Simulation summary

rhombohedral Ga<sub>4</sub>HgSb<sub>4</sub>Te in R3m was studied in HSE06 with spin–orbit coupling, where its intrinsic σ/τ along the a axis at 300 K equals 0.00085 ×10¹⁸ per Ω m s, its intrinsic σ/τ along the a axis at 600 K equals 0.069 ×10¹⁸ per Ω m s and its intrinsic σ/τ along the a axis at 900 K equals 0.38 ×10¹⁸ per Ω m s.

Within r2SCAN+U, KSnMoF6 in P3 is found to have an avg. Bader charge (K) of 0.91 e, an avg. Bader charge (Sn) of 1.64 e, an avg. Bader charge (Mo) of 2.14 e and an avg. Bader charge (F) of -0.78 e.

Within r2SCAN with HSE06 band edges, substitutional chlorine on the oxygen site in tetragonal CaO<sub>4</sub>Se in I4<sub>1</sub>/a is found to have a ZPL position for hole capture by a center of charge 0 of 3.03 eV, a reorganization energy for hole capture by the q = 0 defect of 1.64 eV, an avg. phonon energy (h⁺ capture at q = 0) of 43 meV, a lower bound on the Huang–Rhys factor S for hole capture in charge state 0 of 37.8, a classical activation barrier to radiationless hole capture at a centre of charge 0 of 0.29 eV and a photoluminescence peak energy for radiative recombination of a valence-band hole with the defect in charge state 0 of 1.39 eV.

LaYO4 in Cm was studied in vdW-DF-cx (remark: doubtful: it includes the strain energy of another functional's geometry), where its formation enthalpy equals -3.2 eV per atom.

monoclinic Cl<sub>6</sub>Cs<sub>2</sub>GeLi<sub>2</sub> in C2/m was studied in r2SCAN+rVV10, where its effective mass of holes at 4° to the c-axis equals 1.1 mₑ, its hole effective mass along the b axis equals 1.6 mₑ and its valence-band hole effective mass at an angle of 4° to the reciprocal axis a* equals 15 mₑ.

hexagonal S<sub>3</sub>SeW<sub>2</sub> in P-6m2 was studied in r2SCAN with spin–orbit coupling (remark: The undoped crystal's own electrons and holes change the coefficient by 10 μV/K or more up to 10¹⁸ per cm³ at 900 K, and the second set's often at heavier doping and lower temperature too. Those values hang on the gap, and on giving electrons and holes the same relaxation time. r2SCAN usually makes a gap too narrow. HSE06 gives these bands a gap of 1.14 eV), where its 600 K thermoelectric power (TEP) without doping equals -225 uV/K and its 900 K thermoelectric power (TEP) without doping equals -176 uV/K.

Within r2SCAN+rVV10, hexagonal ZrB<sub>2</sub> (11-20) with a tetragonal In (101) overlayer, lattice match 3 is found to have an interfacial work of separation of 2.34 J/m2, a smallest cross-interface atomic separation of 2.40 Å and a work function of In minus that of ZrB<sub>2</sub> of -0.185 eV.

Within r2SCAN, GaAlBSb3 in Imm2 is found to have a lowest q = 0 optical phonon frequency ν<sub>opt</sub> (minus sign if imaginary) of 59.16 1/cm, an average lattice thermal conductivity at 300 K of 25.51 W/m-K and a Tr(κ<sub>L</sub>)/3 at 300 K with zero isotopic mass variance of 26.44 W/m-K.

Within r2SCAN, cubic IrNbSn in F-43m is found to have a maximum squared thickness-shear coupling factor of 4.4 %, a largest thin-film piezoelectric coefficient e<sub>31</sub>,f of 1.16 C/m2 and a maximum harvesting FOM (e<sub>31</sub>,f)²/(ε_0ε_r) of 5.0 GPa.

Within r2SCAN+rVV10, C6H2F4 in C2/c is found to have a nearest-neighbour C–H distance of 1.08 Å and a nearest-neighbour C–F distance of 1.33 Å.

Within r2SCAN+rVV10 with HSE06 band edges, substitutional lanthanum on the strontium site in orthorhombic S<sub>4</sub>SrY<sub>2</sub> in Cmcm (growth conditions giving the lowest defect formation energy) (remark: Its formation energy is below zero at every Fermi level, so either the crystal takes up this defect in bulk, or a competing phase that would limit it isn't listed) is found to have a defect formation enthalpy with the Fermi energy at midgap of -1.35 eV.

hexagonal AlCu<sub>2</sub>Ti in P6<sub>3</sub>/mmc was studied in r2SCAN, where its L* (CIELAB colour) equals 77, its CIELAB a* equals -2, its CIELAB b* equals 4 and its C* value in CIELAB color space equals 4.

BaMnAsO6 in P312 was studied in r2SCAN+U, where its product of resistivity and electron mean free path along the least favourable axis equals 490 ×10⁻¹⁶ Ω m² and its spin polarisation of the current equals 100 %.

orthorhombic AgCu<sub>3</sub>Ru<sub>2</sub> in Amm2 (at 3 GPa) was studied in PBEsol, where its lowest q = 0 optical phonon frequency ν<sub>opt</sub> (minus sign if imaginary) equals 66.27 1/cm.

Within PBEsol, orthorhombic AlAuGa<sub>2</sub>Ge<sub>2</sub>Sc<sub>3</sub> in Amm2 is found to have a ρ(300 K) of 82 uOhm cm.

Substitutional chromium on the gallium site in orthorhombic GaLa<sub>3</sub>O<sub>6</sub> in Cmc2<sub>1</sub> was studied in r2SCAN with HSE06 band edges, where its number of unpaired electrons in the +3 charge state equals 0.00, its number of unpaired electrons in the +2 charge state equals 1, its number of unpaired electrons in the +1 charge state equals 2, its number of unpaired electrons in the 0 charge state equals 3, its number of unpaired electrons in the -1 charge state equals 4 and its number of unpaired electrons in the -2 charge state equals 5.

Within r2SCAN+D3(BJ), NaAg2InCl6 in R3 (-4.5% biaxial strain in the (0001) plane) is found to have an average volume per atom of 23 A^3/atom.

NiCo2SiO4 in Cm was studied in r2SCAN+U (remark: without LO-TO splitting), where its top zone-centre optical mode equals 929 1/cm.

P-type carriers in monoclinic InS<sub>6</sub>Sb<sub>3</sub> in P2<sub>1</sub>/m was studied in HSE06 with spin–orbit coupling, where its Seebeck coefficient α for a doping density of 1e+18/cm³ at 900 K equals 728 uV/K, its Seebeck coefficient α for a doping density of 1e+19/cm³ at 900 K equals 530 uV/K, its Seebeck coefficient α for a doping density of 1e+20/cm³ at 900 K equals 332 uV/K and its Seebeck coefficient α for a doping density of 1e+21/cm³ at 900 K equals 142 uV/K.

Within r2SCAN+U, Rb2Cr3MoF12 in C2/m is found to have a local magnetic moment on Mo of -1.69 μB.

tetragonal Ag<sub>4</sub>CuLa<sub>5</sub> in P4/mmm was studied in r2SCAN, where its real permittivity ε′ at 633 nm equals -3.2 and its Im(ε) at 633 nm equals 12.

trigonal La<sub>2</sub>O<sub>3</sub> (0001) with an orthorhombic InS (010) overlayer was studied in r2SCAN+rVV10, where its interfacial work of separation equals 0.94 J/m2, its smallest cross-interface atomic separation equals 2.04 Å and its interface dipole potential step ΔV equals 1.46 eV.

Within r2SCAN, hexagonal AsGe<sub>2</sub>Pd<sub>6</sub> in P-62m is found to have a spectral extent of optical hyperbolicity of 0.00 eV and an average interband contribution to Im(ε) in the 800–2500 nm range of 28.

Within r2SCAN, Ca3Si9B36C in R3m is found to have an average volume per atom of 10 A^3/atom.

Zr3Co2AuAl3 in P-62m was studied in r2SCAN, where its Zr 4d partial density of states at the Fermi level per eV per Zr atom equals 0.29, its Co 3d partial density of states at the Fermi level per eV per Co atom equals 0.19, its Au 5d partial density of states at the Fermi level per eV per Au atom equals 0.033 and its Al 3p partial density of states at the Fermi level per eV per Al atom equals 0.10.

Within r2SCAN, trigonal C<sub>4</sub>Nb<sub>6</sub>TaW in P3m1 (at 2 GPa) is found to have a density of states N(E) averaged over approximately E<sub>F</sub> ± 0.4 eV of 0.381 states/eV per atom.

Within HSE06, monoclinic As<sub>2</sub>Ce<sub>3</sub>N<sub>2</sub> in C2/m is found to have a theoretical VBM–CBM gap of 0.7 eV.

tetragonal LaLuO<sub>8</sub>V<sub>2</sub> in I-4m2 was studied in r2SCAN, where its lowest q = 0 optical phonon frequency ν<sub>opt</sub> (minus sign if imaginary) equals 76.83 1/cm.

hexagonal BNi<sub>6</sub>P<sub>2</sub> in P-62m was studied in r2SCAN, where its plasma energy equals 3.80 eV, its √⟨v_F²⟩ equals 5.04 ×10⁵ m/s, its ρ<sub>0</sub> × λ equals 17.8 ×10⁻¹⁶ Ω m², its ω<sub>p</sub>,min equals 3.09 eV, its largest principal value of ω<sub>p</sub> equals 4.11 eV and its ρ<sub>0λ</sub> along the best axis equals 15.3 ×10⁻¹⁶ Ω m².

orthorhombic GaO<sub>7</sub>SbY<sub>2</sub> in Imma (evaluated at temperature T = 300 K) was studied in r2SCAN, where its median MFP of heat-carrying phonons equals 24 nm, its median velocity of the phonons responsible for heat conduction equals 3.8 km/s and its median τ<sub>ph</sub> (heat carriers) equals 6.5 ps.

Within r2SCAN+U, rhombohedral BiNi<sub>2</sub>O<sub>6</sub>Y in R3 is found to have a magnetic moment per atom of 0.0 Bohr magnetons per atom.

trigonal Ba<sub>3</sub>Ge<sub>2</sub>O<sub>8</sub>Sr in P-3m1 was studied in HSE06, where its theoretical smallest direct gap equals 5.82 eV and its theoretical energy gap including spin-orbit interaction equals 5.80 eV.